DFT results

r2SCAN gives LaAu3In (Cmcm) a NN Au–Au separation of 2.73 Å, a shortest Au–In distance of 2.75 Å and a shortest La–Au distance of 3.22 Å.

r2SCAN predicts that K2TeF6 (P31c) has a shortest Te–F distance of 1.97 Å and a shortest K–F distance of 2.64 Å.

r²SCAN+rVV10 gives InGdBr6 (C2) a shortest In–Br distance of 2.69 Å and a shortest Gd–Br distance of 2.83 Å.

r2SCAN gives SnAgCa2 (Fm-3m) a shortest Ca–Ag distance of 3.25 Å and a shortest Ca–Sn distance of 3.25 Å.

r2SCAN gives WTa2Ge6 (C222) a NN Ge–Ge separation of 2.63 Å, a shortest W–Ge distance of 2.64 Å and a shortest Ta–Ge distance of 2.66 Å.

r²SCAN+rVV10 gives C19H15OP (P-1) a shortest C–H distance of 1.08 Å, a shortest C–O distance of 1.22 Å, a NN C–C separation of 1.38 Å and a shortest C–P distance of 1.83 Å.

r2SCAN gives GaTi2ZrN (P4/mmm) a shortest Ti–N distance of 2.04 Å, a shortest Zr–N distance of 2.27 Å and a shortest Zr–Ga distance of 2.88 Å.

r2SCAN predicts that cubic perovskite lead hafnate has a shortest Hf–O distance of 2.07 Å and a shortest Pb–O distance of 2.92 Å.

r2SCAN gives TaHfN (C2/m) a shortest Ta–N distance of 2.19 Å and a shortest Hf–N distance of 2.24 Å.

r²SCAN+U gives Sn2NpLiBr8 (P2/m) a shortest Li–Br distance of 2.73 Å, a shortest Sn–Br distance of 2.84 Å and a shortest Np–Br distance of 2.90 Å.

r²SCAN+rVV10 predicts that KPb2NpCl8 (P2/m) has a shortest Np–Cl distance of 2.74 Å, a shortest Pb–Cl distance of 2.81 Å and a shortest K–Cl distance of 3.02 Å.

r2SCAN predicts that Ir2CoFe (I-4m2) has a shortest Co–Ir distance of 2.62 Å and a shortest Fe–Ir distance of 2.62 Å.